1. triclinic CuSe4S2Br2 (space group P-1): r2SCAN+rVV10 volume of the conventional unit cell (Z = 1) 226.0 Å³, volume per atom 25.11 Å³
2. trigonal RuLiRbCl6 (space group P312): r2SCAN+rVV10 unit cell volume (Z = 1) 248.3 Å³, volume per atom 27.59 Å³
3. tetragonal SiTe2 (space group I4/mcm): rev-vdW-DF2 unit cell volume 436.3 Å³, number of atoms in the cell 12
4. tetragonal Hg2CdMgTe4 (space group P-42m): PET-OMAD-S+D3(BJ) (machine-learned potential) volume of the unit cell 263.5 Å³, number of formula units Z 1
5. trigonal TiAs2O6F2 (space group P-3): LDA cell volume V 146.0 Å³, number of atoms in the cell 11, volume per atom 13.27 Å³
6. monoclinic Cu2Ir (space group C2/m): optB88-vdW conventional cell volume 156.0 Å³, number of formula units Z 4
7. monoclinic Cu3Ni2 (space group C2/m): MACE-MPA-0 (machine-learned potential) unit cell volume (Z = 2) 115.2 Å³
8. orthorhombic AlBe2Th2Si (space group Imm2): r2SCAN conventional cell volume 240.7 Å³, number of formula units Z 2